Simulation summary

| compound | symmetry | system | measured | functional | remark | result |
|---|---|---|---|---|---|---|
| RhPd4Pt5 | P4/mmm | - | - | r²SCAN | - | unscreened plasma energy of the conduction electrons 6.62 eV; smallest principal value of unscreened ħω_p 5.79 eV; plasmonic quality factor −ε1/ε2 at 633 nm 1.1; solar absorptance αs (opaque) 21 %; visible light transmittance of a 10 nm film 18 %; width of the hyperbolic region 0.00 eV |
| η-carbide Cr3Nb3C | - | - | - | PBEsol+DMFT at 600 K with a fixed double counting | - | percentage of magnetic-ion-derived states at the poorer edge of the DMFT gap Eg, reported as 0 if Eg is zero or set by a wide band 0.00 % |
| NpMgPd6 | P4/mmm | - | - | r²SCAN | - | partial DOS of Np 6d states at EF per eV and Np atom 0.44; partial DOS of Np 5f states at EF per eV and Np atom 0.33; partial DOS of Pd 4d states at EF per eV and Pd atom 0.33 |
| V2Ag4O7 | Pbca | - | - | r2SCAN+D4 | - | volume per atom 13.3 Å3/atom |
| GaNb5Sb2(100) surface | I4/mcm | top layer Nb, then Sb | - | r²SCAN | - | scalar surface stress ½ Tr f (positive if tensile) 2.2 N/m |
| Mn4WTa3 | Im-3m | double counting: fixed, bands: pbesol, kelvin: 600 | - | PBEsol+DMFT at 600 K with a fixed double counting | - | percentage of magnetic-ion-derived states at the poorer edge of the DMFT gap Eg, reported as 0 if Eg is zero or set by a wide band 0.00 % |
| α-Al2O3 | R-3c | interstitial H next to interstitial H | - | r²SCAN | - | association energy for H(i)[+1] + H(i)[+1] ⇌ (H(i)–H(i))[+2] (> 0 is attractive) 0.26 eV; association energy for H(i)[−1] + H(i)[+1] ⇌ (H(i)–H(i))[0] (> 0 is attractive) 3.13 eV; association energy for H(i)[−1] + H(i)[−1] ⇌ (H(i)–H(i))[−2] (> 0 is attractive) -0.25 eV |
| IrRhZrSc | F-43m | - | - | r²SCAN | - | position of the reflectivity dip 460 nm; dip reflectance 34 % |
| Al4Au4Ca3 | I-43m | - | - | r²SCAN | - | K0 76 GPa |
| In3Ir2Sc3 | P-62m | using the Ti3Ir2In3 cell parameters | - | mBEEF | - | density of states within about 0.2 eV of the Fermi energy 0.570 states/eV per atom |
| Ag3Ca | Pmmn | - | - | r²SCAN | - | partial DOS of Ca 3d states at EF per eV and Ca atom 0.43; partial DOS of Ag 4d states at EF per eV and Ag atom 0.032 |
| SnPdNiZr | F-43m | - | - | r²SCAN | - | electronic density of states at the Fermi level N(EF) 0.46 per eV per atom |
| SnCu2 | Fd-3m | - | - | r²SCAN | - | volume per atom 15.3 Å3/atom |
| Ir3NiLa4 | Pmm2 | - | - | r²SCAN | - | rigidity modulus 21.6 GPa; Young's modulus 59.4 GPa; Poisson coefficient 0.38; mass per unit volume 10.4 g/cm3; B 79.5 GPa; universal anisotropy 0.47 |
| Be2TeSe | I-42d | Te vacancy | - | DD-RSH-CAM | - | trap level Et − Ev (+1/+2) 1.78 eV; trap depth Ec − Et (+1/+2) 1.49 eV; trap level Et − Ev (0/+1) 1.99 eV; trap depth Ec − Et (0/+1) 1.29 eV; trap level Et − Ev (−2/0) 2.67 eV; trap depth Ec − Et (−2/0) 0.60 eV |
| wurtzite ZnO | P63mc | Li on Zn's site next to Sn on Zn's site | - | HSE06 | Li_Zn probably holds its hole too weakly here | association energy for Fermi energy at mid-gap (> 0 is attractive) 1.11 eV; association energy for Fermi energy at the conduction band edge (> 0 is attractive) 0.89 eV |
| Sb2S3 | C2/m | - | Sb2S3 (Pnma): electronic permittivity 7.2 (in the basal plane, 320 K, infrared reflectance), refractive index 3.308 (at 1550 nm, crystalline state, ellipsometry); Sb2S3 (stibnite, Pnma): size of the birefringence 0.37 (single crystal, at 431 nm, difference of two measured principal indices) | r2SCAN and r2SCAN+rVV10 | - | high-frequency relative permittivity 9.42; ε_ion 29.3; n 3.07; n_max − n_min 1.044; R (below Eg) 0.259; high-frequency polarizability α∞ 22.5 Å³ per formula unit |
| Pt2TaAl | P4/mmm | - | - | r²SCAN | - | calculated band gap 0.00 eV |
| MnAg2SrS4 | I-42m | - | - | r²SCAN | - | magnetic moment at the Ag site -0.11 μ_B; magnetic moment at the Mn site 3.60 μ_B; magnetic moment at the S site -0.11 μ_B |
| CdZnGe2Bi4 | I-4 | -1.5% biaxial strain in the (001) plane | - | r²SCAN | - | frequency of the lowest Γ-point optical mode (negative values denote imaginary frequencies) 22.45 cm-1 |
| NiHo2BaO5 | Immm | - | - | r2SCAN+U | - | elastic tensor component C11 300 GPa; elastic tensor component C12 55.6 GPa; elastic tensor component C13 119 GPa; elastic tensor component C22 292 GPa; elastic tensor component C23 74.7 GPa; elastic tensor component C33 261 GPa |
| LaYGeSe | R3m | P substituting for Ge, 1 in 7 | - | PBEsol | - | substitutional energy -1.85 eV |
| MnNa3F7 | Cm | - | - | r2SCAN+U | - | E_hull 65 meV atom⁻¹; mass per unit volume 3.00 g/cm3 |
| InIrCa3 | Fmmm | - | - | r²SCAN | - | elastic tensor component C44 20.7 GPa; elastic tensor component C55 9.7 GPa; elastic tensor component C66 6.3 GPa |